r2SCAN+rVV10 shifted to the HSE06 gap gives monoclinic Rb$_2$C$_6$O$_4$Br$_2$·2H$_2$O (P2$_1$/c) a n(589 nm) at 25° from the a axis of 1.73, a n (E ∥ b, λ = 589 nm) of 1.89 and a refractive index (589 nm, 15° from c) of 2.32.
r2SCAN shifted to the HSE06 gap gives monoclinic europium gadolinium aluminum oxide (EuGdAl$_3$O$_7$) (P2$_1$) a refractive index along the a axis at 589 nm of 1.93, a n (E ∥ b, λ = 589 nm) of 2.05 and a real part of the refractive index for E ∥ c at 589 nm of 2.18.
r2SCAN+rVV10 shifted to the HSE06 gap gives monoclinic AsBaNaS$_3$ (P2$_1$/c) a refractive index (589 nm, 16° from c) of 2.24, a n (E ∥ b, λ = 589 nm) of 2.42 and a n(589 nm) at 31° from the a axis of 2.48.
r2SCAN+rVV10 shifted to the HSE06 gap predicts that Na2SrNpCl8 (P2/m) has a n(589 nm) at 38° from the a axis of 1.71, a n (E ∥ b, λ = 589 nm) of 1.74 and a refractive index (589 nm, 39° from c) of 1.75.